Simulation summary

NbCrScO6 in P-31c | r2SCAN+U shifted to the HSE06 gap | computed absorption onset relative to the band gap 0.06 eV | direct absorption edge (α = 10 μm⁻¹) 2.53 eV | direct absorption coefficient at 589 nm 0.00 per μm | theoretical maximum power conversion efficiency of a 0.5 μm thick solar cell from direct absorption 17.3 %